First-principles data

Task: estimate the r²SCAN+rVV10 result for NbS2Br2 (space group P-1).
Answer: root-mean-square displacement of niobium atoms along a at 298 K 0.080 angstrom, root-mean-square displacement of niobium atoms along b at 298 K 0.081 angstrom, u_rms,∥c(Nb, 298 K) 0.102 angstrom, root-mean-square displacement of sulfur atoms along a at 298 K 0.106 angstrom, root-mean-square displacement of sulfur atoms along b at 298 K 0.107 angstrom and u_rms,∥c(S, 298 K) 0.121 angstrom

Task: estimate the r²SCAN+rVV10 result for Sr2Ca3Sb4 (space group P21/c).
Answer: root-mean-square displacement of antimony atoms along a at 298 K 0.114 angstrom, root-mean-square displacement of antimony atoms along b at 298 K 0.104 angstrom and u_rms,∥c(Sb, 298 K) 0.104 angstrom

Task: estimate the r²SCAN+U result for MnO(OH) (space group Pnma).
Answer: root-mean-square displacement of hydrogen atoms along a at 298 K 0.149 angstrom, root-mean-square displacement of hydrogen atoms along b at 298 K 0.139 angstrom and u_rms,∥c(H, 298 K) 0.108 angstrom

Q: What does r2SCAN give for W2CoB2 (space group Immm)?
A: The root-mean-square displacement of boron atoms along a at 298 K is 0.057 angstrom, the root-mean-square displacement of boron atoms along b at 298 K is 0.065 angstrom and the u_rms,∥c(B, 298 K) is 0.066 angstrom.

Task: estimate the r²SCAN+rVV10 result for Sr2AuP (space group P2_1/m).
Answer: root-mean-square displacement of phosphorus atoms along a at 298 K 0.110 angstrom, root-mean-square displacement of phosphorus atoms along b at 298 K 0.104 angstrom and u_rms,∥c(P, 298 K) 0.104 angstrom

Q: What does r2SCAN give for BiCuZrS4 (space group Imma)?
A: The root-mean-square displacement of zirconium atoms along a at 298 K is 0.086 angstrom, the root-mean-square displacement of zirconium atoms along b at 298 K is 0.101 angstrom, the u_rms,∥c(Zr, 298 K) is 0.089 angstrom, the root-mean-square displacement of sulfur atoms along a at 298 K is 0.090 angstrom, the root-mean-square displacement of sulfur atoms along b at 298 K is 0.095 angstrom and the u_rms,∥c(S, 298 K) is 0.090 angstrom.

Q: What does r²SCAN+rVV10 give for Ca5Te4S (space group Immm)?
A: The root-mean-square displacement of sulfur atoms along a at 298 K is 0.097 angstrom, the root-mean-square displacement of sulfur atoms along b at 298 K is 0.127 angstrom and the u_rms,∥c(S, 298 K) is 0.098 angstrom.

Q: What does r2SCAN give for double perovskite La2MgZrO6?
A: The root-mean-square displacement of lanthanum atoms along a at 298 K is 0.074 angstrom, the root-mean-square displacement of lanthanum atoms along b at 298 K is 0.075 angstrom, the u_rms,∥c(La, 298 K) is 0.073 angstrom, the root-mean-square displacement of magnesium atoms along a at 298 K is 0.070 angstrom, the root-mean-square displacement of magnesium atoms along b at 298 K is 0.070 angstrom and the u_rms,∥c(Mg, 298 K) is 0.069 angstrom.

Task: estimate the r2SCAN result for Mg2V2O7 (space group P-1).
Answer: root-mean-square displacement of magnesium atoms along a at 298 K 0.088 angstrom, root-mean-square displacement of magnesium atoms along b at 298 K 0.082 angstrom, u_rms,∥c(Mg, 298 K) 0.084 angstrom, root-mean-square displacement of vanadium atoms along a at 298 K 0.072 angstrom, root-mean-square displacement of vanadium atoms along b at 298 K 0.083 angstrom and u_rms,∥c(V, 298 K) 0.076 angstrom

Task: estimate the r²SCAN+rVV10 result for BaZn2Sb2 (space group Pnma).
Answer: root-mean-square displacement of barium atoms along a at 298 K 0.137 angstrom, root-mean-square displacement of barium atoms along b at 298 K 0.111 angstrom, u_rms,∥c(Ba, 298 K) 0.114 angstrom, root-mean-square displacement of zinc atoms along a at 298 K 0.127 angstrom, root-mean-square displacement of zinc atoms along b at 298 K 0.123 angstrom and u_rms,∥c(Zn, 298 K) 0.120 angstrom

Task: estimate the r²SCAN+rVV10 result for RbMgP (space group P4/nmm).
Answer: u_rms,∥c(Rb, 298 K) 0.127 angstrom, rms displacement of Rb perpendicular to c at 298 K 0.135 angstrom, u_rms,∥c(Mg, 298 K) 0.113 angstrom, rms displacement of Mg perpendicular to c at 298 K 0.095 angstrom, u_rms,∥c(P, 298 K) 0.107 angstrom and rms displacement of P perpendicular to c at 298 K 0.092 angstrom

Task: estimate the r²SCAN+rVV10 result for red HgI2.
Answer: u_rms,∥c(Hg, 298 K) 0.220 angstrom, rms displacement of Hg perpendicular to c at 298 K 0.208 angstrom, u_rms,∥c(I, 298 K) 0.184 angstrom and rms displacement of I perpendicular to c at 298 K 0.212 angstrom

Task: estimate the r2SCAN result for wurtzite BeO (space group P6_3mc).
Answer: u_rms,∥c(Be, 298 K) 0.064 angstrom, rms displacement of Be perpendicular to c at 298 K 0.063 angstrom, u_rms,∥c(O, 298 K) 0.055 angstrom and rms displacement of O perpendicular to c at 298 K 0.055 angstrom

Task: estimate the r2SCAN result for RbO2H2F (space group P-42_1m).
Answer: u_rms,∥c(F, 298 K) 0.169 angstrom and rms displacement of F perpendicular to c at 298 K 0.185 angstrom

Task: estimate the r2SCAN result for Na4SiO4 (space group P-1).
Answer: root-mean-square displacement of oxygen atoms along a at 298 K 0.099 angstrom, root-mean-square displacement of oxygen atoms along b at 298 K 0.098 angstrom and u_rms,∥c(O, 298 K) 0.101 angstrom

Q: What does r²SCAN+rVV10 give for KLaSiS4 (space group P2_1)?
A: The root-mean-square displacement of silicon atoms along a at 298 K is 0.101 angstrom, the root-mean-square displacement of silicon atoms along b at 298 K is 0.105 angstrom, the u_rms,∥c(Si, 298 K) is 0.110 angstrom, the root-mean-square displacement of sulfur atoms along a at 298 K is 0.119 angstrom, the root-mean-square displacement of sulfur atoms along b at 298 K is 0.133 angstrom and the u_rms,∥c(S, 298 K) is 0.117 angstrom.

Task: estimate the r²SCAN+rVV10 result for Ba3GeS5 (space group Pnma).
Answer: root-mean-square displacement of sulfur atoms along a at 298 K 0.115 angstrom, root-mean-square displacement of sulfur atoms along b at 298 K 0.115 angstrom and u_rms,∥c(S, 298 K) 0.120 angstrom

Task: estimate the r2SCAN result for LaZrF7 (space group P2_1).
Answer: root-mean-square displacement of lanthanum atoms along a at 298 K 0.085 angstrom, root-mean-square displacement of lanthanum atoms along b at 298 K 0.087 angstrom, u_rms,∥c(La, 298 K) 0.083 angstrom, root-mean-square displacement of zirconium atoms along a at 298 K 0.084 angstrom, root-mean-square displacement of zirconium atoms along b at 298 K 0.088 angstrom and u_rms,∥c(Zr, 298 K) 0.082 angstrom

Task: estimate the r²SCAN+U result for BaV(SO4)2 (space group R-3).
Answer: u_rms,∥c(O, 298 K) 0.111 angstrom and rms displacement of O perpendicular to c at 298 K 0.099 angstrom

Task: estimate the r2SCAN result for SrGa4O7 (space group Pmn2_1).
Answer: root-mean-square displacement of oxygen atoms along a at 298 K 0.098 angstrom, root-mean-square displacement of oxygen atoms along b at 298 K 0.121 angstrom and u_rms,∥c(O, 298 K) 0.114 angstrom

Q: What does r²SCAN+U give for Na2Li3FeO4 (space group Pnnm)?
A: The root-mean-square displacement of sodium atoms along a at 298 K is 0.096 angstrom, the root-mean-square displacement of sodium atoms along b at 298 K is 0.126 angstrom, the u_rms,∥c(Na, 298 K) is 0.136 angstrom, the root-mean-square displacement of lithium atoms along a at 298 K is 0.108 angstrom, the root-mean-square displacement of lithium atoms along b at 298 K is 0.107 angstrom and the u_rms,∥c(Li, 298 K) is 0.101 angstrom.

Task: estimate the r²SCAN+rVV10 result for CsRb3Se2 (space group Pmc2_1).
Answer: root-mean-square displacement of selenium atoms along a at 298 K 0.161 angstrom, root-mean-square displacement of selenium atoms along b at 298 K 0.160 angstrom and u_rms,∥c(Se, 298 K) 0.177 angstrom

Task: estimate the r2SCAN result for SrAgAs (space group P-62m).
Answer: u_rms,∥c(Sr, 298 K) 0.094 angstrom, rms displacement of Sr perpendicular to c at 298 K 0.093 angstrom, u_rms,∥c(Ag, 298 K) 0.134 angstrom, rms displacement of Ag perpendicular to c at 298 K 0.133 angstrom, u_rms,∥c(As, 298 K) 0.094 angstrom and rms displacement of As perpendicular to c at 298 K 0.092 angstrom

Q: What does r2SCAN give for Cd2P3I (space group C2/c)?
A: The root-mean-square displacement of iodine atoms along a at 298 K is 0.108 angstrom, the root-mean-square displacement of iodine atoms along b at 298 K is 0.098 angstrom and the u_rms,∥c(I, 298 K) is 0.168 angstrom.

Task: estimate the r²SCAN+rVV10 result for C6H6N9Na3O3 (space group P-62c).
Answer: u_rms,∥c(N, 298 K) 0.157 angstrom, rms displacement of N perpendicular to c at 298 K 0.113 angstrom, u_rms,∥c(H, 298 K) 0.260 angstrom and rms displacement of H perpendicular to c at 298 K 0.173 angstrom

Q: What does r2SCAN give for Ba2YCu5S6 (space group C2/m)?
A: The root-mean-square displacement of copper atoms along a at 298 K is 0.135 angstrom, the root-mean-square displacement of copper atoms along b at 298 K is 0.120 angstrom, the u_rms,∥c(Cu, 298 K) is 0.117 angstrom, the root-mean-square displacement of sulfur atoms along a at 298 K is 0.096 angstrom, the root-mean-square displacement of sulfur atoms along b at 298 K is 0.089 angstrom and the u_rms,∥c(S, 298 K) is 0.094 angstrom.

Q: What does r2SCAN give for MnRhP (space group P-62m)?
A: The u_rms,∥c(Mn, 298 K) is 0.074 angstrom, the rms displacement of Mn perpendicular to c at 298 K is 0.087 angstrom, the u_rms,∥c(Rh, 298 K) is 0.082 angstrom, the rms displacement of Rh perpendicular to c at 298 K is 0.066 angstrom, the u_rms,∥c(P, 298 K) is 0.074 angstrom and the rms displacement of P perpendicular to c at 298 K is 0.069 angstrom.

Q: What does r2SCAN give for MgInGaS4 (space group I-4)?
A: The u_rms,∥c(S, 298 K) is 0.108 angstrom and the rms displacement of S perpendicular to c at 298 K is 0.107 angstrom.

Q: What does r²SCAN+U give for BiNiSbO6 (space group P4_2nm)?
A: The u_rms,∥c(O, 298 K) is 0.066 angstrom and the rms displacement of O perpendicular to c at 298 K is 0.088 angstrom.

Task: estimate the r2SCAN result for Sr2Bi2O2S3 (space group C2/m).
Answer: root-mean-square displacement of strontium atoms along a at 298 K 0.097 angstrom, root-mean-square displacement of strontium atoms along b at 298 K 0.097 angstrom, u_rms,∥c(Sr, 298 K) 0.113 angstrom, root-mean-square displacement of bismuth atoms along a at 298 K 0.105 angstrom, root-mean-square displacement of bismuth atoms along b at 298 K 0.097 angstrom and u_rms,∥c(Bi, 298 K) 0.095 angstrom

Q: What does r2SCAN give for Sc7In3N2 (space group Cmmm)?
A: The root-mean-square displacement of scandium atoms along a at 298 K is 0.073 angstrom, the root-mean-square displacement of scandium atoms along b at 298 K is 0.074 angstrom, the u_rms,∥c(Sc, 298 K) is 0.075 angstrom, the root-mean-square displacement of indium atoms along a at 298 K is 0.081 angstrom, the root-mean-square displacement of indium atoms along b at 298 K is 0.082 angstrom and the u_rms,∥c(In, 298 K) is 0.074 angstrom.

Task: estimate the r2SCAN result for CaAgSb (space group Pnma).
Answer: root-mean-square displacement of calcium atoms along a at 298 K 0.106 angstrom, root-mean-square displacement of calcium atoms along b at 298 K 0.108 angstrom, u_rms,∥c(Ca, 298 K) 0.111 angstrom, root-mean-square displacement of silver atoms along a at 298 K 0.177 angstrom, root-mean-square displacement of silver atoms along b at 298 K 0.135 angstrom and u_rms,∥c(Ag, 298 K) 0.120 angstrom